With r2SCAN, we obtain for Ca2RuO4 (space group Cmce) a total magnetic moment per formula unit of 2.00 μB. With r²SCAN+rVV10, we obtain for Rb3ScV2O8 (space group P-3m1) a net moment of 0.00 μB/formula unit. With r2SCAN, we obtain for Er2Sn2O7 (space group Fd-3m) (remark: 4f moments left out) a magnetic moment of 0.00 μB/formula unit. Calculations on MnGeP2 chalcopyrite with LDA yield a M_tot per f.u. of 0.00 Bohr magnetons.